## ScSiTe3 (P-31m), at 300 K
r2SCAN+rVV10 results
phonon frequency below which 50% of the heat is carried for a grain size of 100 nm: 44 1/cm
phonon frequency below which 90% of the heat is carried for a grain size of 100 nm: 81 1/cm

## Ti6O (P-31m), at 600 K
DFT-r2SCAN results
phonon frequency below which 50% of the heat is carried for a grain size of 100 nm: 142 1/cm
phonon frequency below which 90% of the heat is carried for a grain size of 100 nm: 215 1/cm

## SrCaZnAs2 (Cmc2_1), at 600 K
r2SCAN+rVV10 results
phonon frequency below which 50% of the heat is carried for a grain size of 100 nm: 56 1/cm
phonon frequency below which 90% of the heat is carried for a grain size of 100 nm: 145 1/cm

## Cs2Au2SnS4 (Fddd), at 300 K
r2SCAN+rVV10 results
phonon frequency below which 50% of the heat is carried for a grain size of 100 nm: 30 1/cm
phonon frequency below which 90% of the heat is carried for a grain size of 100 nm: 88 1/cm

## CaIn2SnO6 (R3), at 300 K
DFT-r2SCAN results
phonon frequency below which 50% of the heat is carried for a grain size of 100 nm: 81 1/cm
phonon frequency below which 90% of the heat is carried for a grain size of 100 nm: 186 1/cm

## CrSi2 (Fddd), at 600 K
DFT-r2SCAN results
phonon frequency below which 50% of the heat is carried for a grain size of 100 nm: 218 1/cm
phonon frequency below which 90% of the heat is carried for a grain size of 100 nm: 363 1/cm

## Cu2ZnGeSe2S2 (Pmn21), at 300 K
DFT-r2SCAN results
phonon frequency below which 50% of the heat is carried for a grain size of 100 nm: 47 1/cm
phonon frequency below which 90% of the heat is carried for a grain size of 100 nm: 94 1/cm

## BaHf4(PO4)6 (R-3), at 300 K
DFT-r2SCAN results
phonon frequency below which 50% of the heat is carried for a grain size of 100 nm: 60 1/cm
phonon frequency below which 90% of the heat is carried for a grain size of 100 nm: 221 1/cm

## double perovskite Ba2NiMoO6 (Fm-3m), at 600 K
r2SCAN+U results
phonon frequency below which 50% of the heat is carried for a grain size of 100 nm: 86 1/cm
phonon frequency below which 90% of the heat is carried for a grain size of 100 nm: 305 1/cm

## LiVPO4 (Cmcm), at 300 K
r2SCAN+U results
phonon frequency below which 50% of the heat is carried for a grain size of 100 nm: 125 1/cm
phonon frequency below which 90% of the heat is carried for a grain size of 100 nm: 233 1/cm

## RbEu2Br5 (I4/mcm), at 300 K
r2SCAN+rVV10 results
phonon frequency below which 50% of the heat is carried for a grain size of 100 nm: 34 1/cm
phonon frequency below which 90% of the heat is carried for a grain size of 100 nm: 80 1/cm

## La6RhO12 (R-3), at 300 K
DFT-r2SCAN results
phonon frequency below which 50% of the heat is carried for a grain size of 100 nm: 55 1/cm
phonon frequency below which 90% of the heat is carried for a grain size of 100 nm: 155 1/cm